Simulation summary

## Mn₂O₂₄P₆V₃W (No. 1)
r2SCAN+U results
volume of the conventional unit cell: 449.6 Å³
number of atoms in the cell: 36

## CrCuLa₄O₈ (No. 123)
PBE+U results
volume of the conventional unit cell (14 atoms): 207.1 Å³

## PdSSn (No. 198)
r2SCAN+rVV10 results
volume of the conventional unit cell: 232.1 Å³
number of atoms in the cell: 12

## Ag₄GeO₄ (silver orthogermanate) (No. 86)
r2SCAN results
volume of the conventional unit cell (Z = 2): 273.6 Å³

## BiCl3 (P-31c)
r2SCAN+D4 results
volume of the conventional unit cell (Z = 4): 464.5 Å³
volume per atom: 29.03 Å³

## Cd₂SeTe (No. 156)
PBE results
volume of the conventional unit cell: 132.5 Å³
number of formula units Z: 1

## Au₈CoCu (No. 65)
PET-OMat-S (machine-learned potential) results
remark: not the ground state; doubtful: it relaxed to a cell whose proportions differ from the given one's by over 8%
volume of the conventional unit cell: 334.1 Å³
number of atoms in the cell: 20

## Pb₂SSe (No. 156)
PBEsol results
volume of the conventional unit cell (4 atoms): 109.8 Å³

## delta-AuSn
r2SCAN results
volume of the conventional unit cell: 92.00 Å³
number of atoms in the cell: 4

## CdHfPd₂ (No. 225)
PBEsol results
volume of the conventional unit cell (Z = 4): 270.7 Å³

## NaLaTi₂O₆ (sodium lanthanum titanate) (No. 123)
PET-OMAD-S+D3(BJ) (machine-learned potential) results
volume of the conventional unit cell: 113.9 Å³
number of atoms in the cell: 10

## CuFr₂I₆Tl (No. 225)
r2SCAN+rVV10 results
volume of the conventional unit cell (Z = 4): 1606 Å³

## Ti2ZnAl5 (I4/mmm)
r2SCAN results
volume of the conventional unit cell (Z = 2): 244.2 Å³
volume per atom: 15.26 Å³

## Cs₃F₁₂Fe₄ (No. 8)
r2SCAN+rVV10 results
volume of the conventional unit cell (Z = 2): 625.5 Å³

## LiMoS₂ (No. 2)
r2SCAN results
volume of the conventional unit cell (Z = 4): 246.7 Å³

## C5H7AgO2 (P21/c)
r2SCAN+rVV10 results
volume of the conventional unit cell (Z = 4): 521.4 Å³
volume per atom: 8.690 Å³